First-principles data

According to HSE, the titanium sulfide Ti3S4 (No. 12) has a magnitude of the largest Ti magnetic moment within atomic spheres of 1.04 μB.
According to HSE, the sodium silver molybdenum bromide NaAgMoBr6 (No. 163) has a magnitude of the largest Mo magnetic moment within atomic spheres of 1.53 μB.
According to HSE, Rb3Na2HgF9 (P-3m1) has a magnitude of the largest Hg magnetic moment within atomic spheres of 0.57 μB and a magnitude of the largest F magnetic moment within atomic spheres of 0.23 μB.
At the HSE level, Rb2CrF6 (Fm-3m) shows a magnitude of the largest Cr magnetic moment within atomic spheres of 1.63 μB.
At the HSE level, CaZnCo2F8 (Cmmm) shows a magnitude of the largest Co magnetic moment within atomic spheres of 2.65 μB.
According to HSE, KTlV2Br8 (R-3) has a magnitude of the largest V magnetic moment within atomic spheres of 1.75 μB.
At the HSE level, α-Mn2GeO4 shows a magnitude of the largest Mn magnetic moment within atomic spheres of 4.27 μB.
At the HSE level, the yttrium magnesium manganese oxide Y4MgMn3O12 (No. 2) shows a magnitude of the largest Mn magnetic moment within atomic spheres of 3.32 μB.